Computed values

r²SCAN gives In2Ta4O11 (R-3c) an E_form of -2.69 eV per atom.
r²SCAN predicts that SrCo4As12 (Im-3) has a modulus of rigidity of 77.4 GPa, a Young's modulus (Y) of 189 GPa, a negative ratio of transverse to axial strain of 0.22, a ρ_calc of 7.01 g/cm³, a bulk modulus of 114 GPa and an AU of 0.10.
GGA-PBEsol gives ordered Cs1.5K0.5AgAs (Pm, No. 6) a directional harmonic mean hole mass ⟨1/mh*⟩⁻¹ of 1.660 m₀, an arithmetic mean of the Voigt and Reuss shear moduli of 7.75 GPa, a Young's modulus (Voigt–Reuss–Hill average) of 20.45 GPa, a frequency of the highest optical mode at Γ in the computed cell of 222.3 cm⁻¹, a mixing enthalpy with respect to Cmcm Cs2AgAs and Cmcm K2AgAs of 10.76 meV/atom and a νH of 0.320.
r²SCAN gives CoB (Pnma, No. 62) a CIELAB lightness L* of 81, an a* of -1, a CIELAB b* (+ yellow, − blue) of 8 and a C* value in CIELAB color space of 8.
Stillinger-Weber (force field) gives ordered Cd0.6Hg0.4Se0.4Te0.6 (R3m, No. 160) an elastic constant C44 of 17.95 GPa, a νH of 0.311, a polycrystalline longitudinal elastic wave velocity vl of 3.279 km/s, a transverse elastic wave velocity in the polycrystal of 1.717 km/s and an elastic Debye temperature θD of 181.3 K.
r²SCAN predicts that Rh4CuIn3 (P4/mmm) has a plasma frequency of 4.53 eV, a root-mean-square Fermi velocity of 5.51 ×10⁵ m/s, a ρ0 × λ of 15.0 ×10⁻¹⁶ Ω m², a lowest free-carrier plasma energy of 4.32 eV, a maximum Drude plasma frequency of 4.64 eV and a resistivity–mean free path product along the best axis of 14.6 ×10⁻¹⁶ Ω m².
RPA@r2SCAN gives CoMnF6 (R-3) an E_form of -2.29 eV per atom.
r2SCAN+rVV10 with HSE06 band edges predicts that C2/m As2Te3(100) on P-31m BaSb2O6(10-11) has a valence band step from BaSb2O6 to As2Te3 of 3.03 eV and a conduction band step from BaSb2O6 to As2Te3 of -1.17 eV.
r2SCAN+rVV10 gives As2TeSe2 (C2/m, No. 12) an average volume per atom of 26.1 Å³/atom.
r2SCAN with hybrid band edges gives the a-Lu0.5Sr0.5O0.91N0.23–4H-SiC interface (remark: a learned potential made the glass; this method failed a lab check: barrier for electrons) a conduction band discontinuity (Lu0.5Sr0.5O0.91N0.23 minus 4H-SiC) of -0.124 eV.
r²SCAN predicts that Y3O (R-3c) has an average volume per atom of 23.3 Å³/atom.
r2SCAN+U+rVV10 and HSE06 gives CoMnS2 (P-4m2) a centre of the most intense infrared absorption band of 240 cm⁻¹, a maximum IR mode intensity of 812 km/mol, a sum of infrared (IR) band intensities of 1174 km/mol and a highest polar longitudinal optical phonon frequency of 354 cm⁻¹.